At the hybrid DFT (HSE06) level, Cr on Ga's site in La2GaN3 (C2/c) shows a (3+/2+) level relative to the valence band maximum of 1.06 eV, a (3+/2+) level's depth below the conduction band minimum of 1.56 eV, a (2+/+) level relative to the valence band maximum of 1.28 eV, a (2+/+) level's depth below the conduction band minimum of 1.35 eV, a (+/0) level relative to the valence band maximum of 2.15 eV and a (+/0) level's depth below the conduction band minimum of 0.48 eV.
According to DFT-PBEsol, lanthanum monosilicide (Cmcm, no. 63) has a B_0 of 70 GPa.
At the r2SCAN with HSE06 band edges level, Cr on Sn's site in TiSnO4 (I41md) shows an E_ZPL (electron capture, initial charge 0) of 1.78 eV, a relaxation energy for electron capture in charge state 0 of 0.83 eV, an average phonon energy for electron capture in charge state 0 of 76 meV, a HR factor S, lower limit (e⁻ capture, charge state 0) of 11.0, a classical energy barrier to non-radiative electron capture by the defect in charge state 0 of 0.27 eV and a vertical emission energy for radiative electron capture by the 0 state of 0.95 eV.
At the DFT (r2SCAN) level, a Dy₂Tl(121) slab (Pmmn, no. 59) shows a work function φ of 3.5 eV.
According to r2SCAN+rVV10, hexagonal LaBr3 (P63/m) (at 300 K) has a median group velocity of heat-carrying phonons along the direction of highest thermal conductivity of 1.4 km s⁻¹ and a median τ_ph (heat carriers, highest-κ direction) of 4.5 ps.
At the r2SCAN+rVV10 level, BaAcAgS₃ (Cmcm, no. 63) shows a formation energy of -1.9 eV/atom.
According to r2SCAN+rVV10, CsSmS₂ (R3̄m, no. 166) has a constant-volume specific heat (Cv, 298 K) of 0.272 J g⁻¹ K⁻¹.
According to DFT (r2SCAN), Ba5Mg4In (P4/mmm) has a R at λ = 450 nm of 51 %, a R at λ = 550 nm of 57 %, a R at λ = 633 nm of 52 % and a R at λ = 650 nm of 51 %.
At the DFT (r2SCAN) level, NbWIrPt (Pmmm) shows a D(E_F) of 0.44 per eV per atom.
At the r2SCAN+U level, Na₃CeBr₆ (R3, no. 146) shows a NN Ce–Br separation of 2.92 Å and a NN Na–Br separation of 2.93 Å.
According to r2SCAN+rVV10 with HSE06 band edges, a platinum diselenide/zirconium nitride chloride heterobilayer has a band offset CBM(PtSe₂) − CBM(ZrNCl) of 0.429 eV.
At the hybrid DFT (HSE06) level, N incorporated on the O sublattice (N_O) in Sr₆Al₇O₁₆F (I4̄2d, no. 122) (on the 16e position, fractional coordinates 0.04, 0.2, 0.73) shows a (+/0) level relative to the valence band maximum of 1.18 eV, a (+/0) level's depth below the conduction band minimum of 4.08 eV, a (0/-) level relative to the valence band maximum of 2.74 eV and a (0/-) level's depth below the conduction band minimum of 2.52 eV.
At the DFT-PBEsol level, Pt5Al (P4/mmm) shows a cell parameter a of 2.783 Å, a length of lattice vector c of 11.40 Å, a crystallographic density D_x of 18.85 g/cm3 and a mean nearest-neighbour (NN) spacing of 2.682 Å.
According to DFT (r2SCAN), Nb incorporated on the Hf sublattice (Nb_Hf) (site 1 of 2) in hafnium indium carbide (R3m, no. 160) (substitution level 1/14) has a cell parameter a of 3.297 Å, a length of lattice vector c of 22.26 Å, an average distance from the dopant site to its 3 nearest neighbors of 2.197 Å and a relative change in mean atomic volume of -0.826 %.
At the DFT (r2SCAN) level, Hf₄N₅ (I4/m, no. 87) shows a crystallographic density D_x of 11.53 g/cm3, an energy above the convex hull of competing phases of 32 meV/atom, a cohesive energy of 7.34 eV/atom and a Fermi-level density of states of 0.16 per eV per atom.
According to DD-RSH-CAM, Li incorporated on the Mg sublattice (Li_Mg) in CaMgSe₂ (R3̄m, no. 166) (remark: further charges may be stable) has a (0/-) level relative to the valence band maximum of 0.12 eV and a (0/-) level's depth below the conduction band minimum of 3.81 eV.
At the BEEF-vdW level, CsScTe₂ (P6₃/mmc, no. 194) shows a lowest optical phonon frequency at Γ (imaginary shown as negative) of 30.42 1/cm.
According to r2SCAN with HSE06 band edges, La on Ba's site in BaMg3TiN4 (Cm) (in the growth that favours it most) (remark: further charges may be stable) has a formation energy for E_F in the middle of the band gap of -0.22 eV.
At the r2SCAN+rVV10 level, defect chalcopyrite CdAl2Se4 (I-4) shows a formation energy of -1.0 eV/atom.
According to MACE-MPA-0 (machine-learned potential), RbKLi2Se2 (P4mm) (-1.5% biaxial strain in the (110) plane) has a strain energy E_s of 1.846 meV/atom and a half-trace of the in-plane stress tensor (compression negative) of -0.790 GPa.
At the DFT (r2SCAN) level, MgAuZn₄ (F4̄3m, no. 216) shows a G of 26.3 GPa, an E-modulus of 72.5 GPa, a Poisson's ratio of 0.38, a crystallographic density D_x of 8.79 g/cm3, an incompressibility K of 98.1 GPa and an elastic anisotropy index Aᵁ of 2.0.
At the r2SCAN + spin-orbit coupling level, BaAg2Se2 (P-3m1) (remark: The undoped crystal's own electrons and holes change the coefficient by 10 μV/K or more up to 10¹⁸ per cm³ at 900 K, and the second set's often at heavier doping and lower temperature too. Those values hang on the gap, and on giving electrons and holes the same relaxation time. r2SCAN usually makes a gap too narrow. HSE06 gives these bands a gap of 1.50 eV) shows an intrinsic σ/τ along the a axis at 600 K of 0.00013 ×10¹⁸ per Ω m s, an intrinsic σ/τ along the a axis at 900 K of 0.0077 ×10¹⁸ per Ω m s, an intrinsic σ/τ along c at 600 K of 0.00011 ×10¹⁸ per Ω m s and an intrinsic σ/τ along c at 900 K of 0.0067 ×10¹⁸ per Ω m s.
At the hybrid DFT (HSE06) level, Sr₂CoNbO₆ (Fm3̄m, no. 225) shows a high-frequency relative permittivity of 5.15, an index of refraction of 2.27, a Δn of 0.000, a sub-gap reflectivity R of 0.151 and an electronic polarizability of 16.2 Å³ per formula unit.
At the DFT-PBEsol level, Ti₂BiAs (R3̄m, no. 166) (using the Zr₂BiAs cell parameters) shows an elastic Debye temperature θ_D of 228.1 K.
At the r2SCAN+rVV10 level, C₂₀H₁₀F₂N₂O₂ (P2₁/c, no. 14) shows an average Bader charge of C of 0.24 e, an average Bader charge of H of 0.18 e, an average Bader charge of O of -1.22 e, an average Bader charge of N of -1.37 e and an average Bader charge of F of -0.69 e.
At the PET-OMat-S (machine-learned potential) level, praseodymium orthochromite (R3̄c, no. 167) (remark: without LO-TO splitting) shows a highest phonon wavenumber at q = 0 (without LO–TO splitting) of 692 1/cm.
At the DFT (r2SCAN) level, LiAgSc₂Se₄ (P2/m, no. 10) shows a volume per atom of 21 Å3/atom.
According to r2SCAN+rVV10, YSbSe (I4/mmm) (remark: metallic, and in good metals electrons carry most of the heat) has a B/G of 1.68, a longitudinal sound velocity of 4.62 km s⁻¹, a shear-wave speed c_s of 2.66 km s⁻¹, an average elastic wave velocity v_m of 2.96 km s⁻¹, a Debye temperature of 300 K and a minimum lattice thermal conductivity of 0.64 W/m-K.
At the DFT (r2SCAN) level, ScRhAu (P6₃/mmc, no. 194) shows an absorption cross section per particle volume (C_abs/V) for a small sphere immersed in water, 400 to 700 nm of 12 μm²/μm³ and an absorption cross section per particle volume (C_abs/V) for a small sphere immersed in water, 700 to 1350 nm of 5.8 μm²/μm³.
According to DFT (r2SCAN), SrZr₃O₄F₆ (Fm3̄m, no. 225) has a frequency of the strongest IR mode of 386 1/cm, a highest infrared intensity among the vibrational modes of 5653 km/mol, a combined IR intensity of all vibrational modes of 8749 km/mol and a max. polar LO freq. of 665 1/cm.
At the HSE06 + spin-orbit coupling level, Hg0.625Zn0.375S0.8125Te0.1875/Zn0.8125Cd0.1875Se on Zn0.0625Cd0.9375S(110) shows a band offset CBM(Zn₀.₈₁₂₅Cd₀.₁₈₇₅Se) − CBM(Hg₀.₆₂₅Zn₀.₃₇₅S₀.₈₁₂₅Te₀.₁₈₇₅) of 0.785 eV, a band offset VBM(Hg₀.₆₂₅Zn₀.₃₇₅S₀.₈₁₂₅Te₀.₁₈₇₅) − VBM(Zn₀.₈₁₂₅Cd₀.₁₈₇₅Se) of 0.233 eV, a calculated energy gap of Hg₀.₆₂₅Zn₀.₃₇₅S₀.₈₁₂₅Te₀.₁₈₇₅ of 0.887 eV and a calculated energy gap of Zn₀.₈₁₂₅Cd₀.₁₈₇₅Se of 1.91 eV.
At the perturbation theory (r2SCAN) level, Na2In2Bi2Sb5As (Pm) shows a high-frequency dielectric constant used as input to AMSET of 13.6.